{"formula": "trigonal yttrium selenide Y2Se", "sg": "P-3m1", "xc": "r2SCAN, from the optical spectrum", "Drude plasma frequency [eV]": 1.62}
{"formula": "orthorhombic Na-Hg-Cd compound Na7HgCd", "sg": "F222", "xc": "r2SCAN, from the optical spectrum", "Drude plasma frequency [eV]": 5.28}
{"formula": "tetragonal scandium cobalt germanide ScCo2Ge2", "sg": "I4/mmm", "case": "wavelength: 633, thickness: 10", "xc": "PBEsol, from the optical spectrum", "Drude plasma frequency [eV]": 3.77}
{"formula": "cubic Au-Zr-Al compound Au2ZrAl", "sg": "Fm-3m", "xc": "r2SCAN, from the optical spectrum", "Drude plasma frequency [eV]": 5.49}
{"formula": "Ca2PdSiI", "sg": "R3m", "case": "wavelength: 633, thickness: 10", "xc": "r2SCAN, from the optical spectrum", "Drude plasma frequency [eV]": 3.34}
{"formula": "tetragonal lithium strontium bismuth bromide LiSrBi2Br", "sg": "I4/mmm", "xc": "r2SCAN+rVV10, from the optical spectrum", "Drude plasma frequency [eV]": 6.21}
{"formula": "monoclinic sodium copper sulfide Na3Cu4S4", "sg": "P2/m", "xc": "r2SCAN+rVV10, from the optical spectrum", "Drude plasma frequency [eV]": 2.10}
{"formula": "Ga3Al", "sg": "Cm", "case": "wavelength: 633, thickness: 10", "xc": "r2SCAN+rVV10, from the optical spectrum", "Drude plasma frequency [eV]": 4.64}
{"formula": "Ba3VPt4", "sg": "I-43m", "case": "wavelength: 633, thickness: 10", "xc": "r2SCAN, from the optical spectrum", "Drude plasma frequency [eV]": 2.30}
{"formula": "BeTi3N4", "sg": "R3m", "xc": "r2SCAN+rVV10, from the optical spectrum", "Drude plasma frequency [eV]": 3.78}
{"formula": "tetragonal barium magnesium phosphide Ba5Mg30P7", "sg": "P4/mmm", "case": "wavelength: 532, thickness: 10", "xc": "PBEsol, from the optical spectrum", "Drude plasma frequency [eV]": 3.86}
{"formula": "rhombohedral Na2CN", "sg": "R3m", "xc": "r2SCAN+rVV10, from the optical spectrum", "Drude plasma frequency [eV]": 2.76}
{"formula": "orthorhombic Au-Ga compound AuGa4", "sg": "Ccce", "xc": "r2SCAN, from the optical spectrum", "Drude plasma frequency [eV]": 7.55}
{"formula": "Y2SnC", "sg": "P63/mmc", "xc": "r2SCAN+rVV10, from the optical spectrum", "Drude plasma frequency [eV]": 4.36}
{"formula": "Li2AuBi", "sg": "Fm-3m", "xc": "r2SCAN, from the optical spectrum", "Drude plasma frequency [eV]": 7.18}
{"formula": "orthorhombic Li-In-Al compound Li2In3Al", "sg": "Pmma", "xc": "r2SCAN, from the optical spectrum", "Drude plasma frequency [eV]": 5.55}
{"formula": "tetragonal barium palladium antimonide BaPd2Sb2", "sg": "I4/mmm", "xc": "r2SCAN+rVV10, from the optical spectrum", "Drude plasma frequency [eV]": 4.94}
{"formula": "monoclinic mercury tantalum chloride Hg4TaCl6", "sg": "C2/m", "xc": "r2SCAN+rVV10, from the optical spectrum", "Drude plasma frequency [eV]": 3.92}
{"formula": "trigonal lithium aluminum hydride Li5Al6H4", "sg": "P-3m1", "case": "wavelength: 633, thickness: 10", "xc": "r2SCAN+rVV10, from the optical spectrum", "Drude plasma frequency [eV]": 6.19}
{"formula": "MgCuIn", "sg": "Pnma", "case": "wavelength: 633, thickness: 10", "xc": "r2SCAN, from the optical spectrum", "Drude plasma frequency [eV]": 5.28}
{"formula": "tetragonal Nb-Zn-Al compound NbZn2Al", "sg": "P4/mmm", "xc": "r2SCAN, from the optical spectrum", "Drude plasma frequency [eV]": 4.90}
{"formula": "tetragonal K-Zn-Bi compound KZn2Bi2", "sg": "I4/mmm", "xc": "r2SCAN+rVV10, from the optical spectrum", "Drude plasma frequency [eV]": 4.41}
{"formula": "cubic Mg-Pd-Al compound MgPd2Al", "sg": "Fm-3m", "case": "wavelength: 633, thickness: 10", "xc": "PBEsol, from the optical spectrum", "Drude plasma frequency [eV]": 8.08}
{"formula": "orthorhombic NbPSe", "sg": "Immm", "xc": "r2SCAN+rVV10, from the optical spectrum", "Drude plasma frequency [eV]": 3.01}